With r2SCAN+rVV10, we obtain for BaMg2Te3 in Cmcm, No. 63 a volume of the unit cell of 759.4 Å³, a number of formula units Z of 4 and a volume per atom of 31.64 Å³. With GFN1-xTB (tight binding), we obtain for WMo2S6 in Cm, No. 8 (remark: doubtful: it relaxed to a cell whose proportions differ from the given one's by over 8%) a cell volume V (Z = 2) of 312.0 Å³ and a volume per atom of 17.33 Å³.